First-principles data

1. Ni<sub>2</sub>AgCuSn<sub>4</sub> (P2/m): PET-OMat-S (machine-learned potential) unit cell volume (8 atoms) 154.8 Å³, volume per atom 19.35 Å³
2. HfNb<sub>2</sub> (Cmcm): PET-OMat-S (machine-learned potential) unit cell volume (12 atoms) 235.6 Å³, volume per atom 19.63 Å³
3. GaAl<sub>3</sub>N<sub>2</sub>As<sub>2</sub> (Cmm2): PET-OMAD-S (machine-learned potential) unit cell volume 254.2 Å³, number of formula units Z 2
4. RaCr<sub>2</sub>Bi<sub>2</sub> (I4/mmm): PBEsol (remark: not the ground state) unit cell volume (Z = 2) 293.6 Å³
5. potassium calcium triiodide (KCaI<sub>3</sub>) (P4/mbm): r2SCAN unit cell volume (10 atoms) 439.3 Å³, volume per atom 43.93 Å³
6. Al<sub>3</sub>SbAs<sub>2</sub> (P3m1): PBE unit cell volume 154.2 Å³, number of formula units Z 1
7. BaNiC<sub>2</sub> (I-4m2): r2SCAN unit cell volume 167.3 Å³, number of atoms in the cell 8
8. NaAg<sub>2</sub>AlF<sub>6</sub> (R-3): r²SCAN+rVV10 unit cell volume (hexagonal axes, 30 atoms) 363.9 Å³
9. K4ZnAsP (R3m): MACE-MPA-0 (machine-learned potential) unit cell volume (hexagonal axes, 21 atoms) 750.3 Å³
10. ordered Si<sub>0.5</sub>Ge<sub>0.375</sub>Sn<sub>0.125</sub> (Cm): PBE unit cell volume (16 atoms) 373.2 Å³
11. LaSi4C4 (P-6m2): PBEsol unit cell volume (9 atoms) 162.9 Å³
12. MoPt2Se4Te2 (Cm): rev-vdW-DF2 unit cell volume (Z = 2) 408.3 Å³, volume per atom 22.68 Å³
13. Y<sub>4</sub>Te<sub>3</sub>SeS<sub>3</sub> (C2): TM unit cell volume (Z = 2) 608.9 Å³, volume per atom 27.68 Å³
14. LiTlCl<sub>4</sub> (P-42c): HSE06 unit cell volume 373.8 Å³, number of atoms in the cell 12
15. Ni<sub>3</sub>Zn<sub>2</sub>B (P4<sub>1</sub>32): r2SCAN unit cell volume 251.0 Å³, number of atoms in the cell 24
16. CrIr<sub>5</sub> (Amm2): PET-OMat-S (machine-learned potential) unit cell volume (Z = 2) 168.8 Å³, volume per atom 14.06 Å³